Calculated properties

Zr5Ge3 (space group #193) by anisotropic Eliashberg theory in r2SCAN -> superconducting temperature by anisotropic Eliashberg theory in r2SCAN 0.0 K
Ni3H2Se (space group P4/nmm) by anisotropic Eliashberg theory in r2SCAN -> superconducting temperature by anisotropic Eliashberg theory in r2SCAN 0.9 K